First-principles data

| Formula | Space group | Functional | Result |
|---|---|---|---|
| trigonal GeIKO6 | P312 | PBEsol0 | bulk elastic modulus 67 GPa |
| NaIr(SO4)2 | C2/m | r2SCAN+rVV10 | magnetization M 0.0 Bohr magnetons per atom |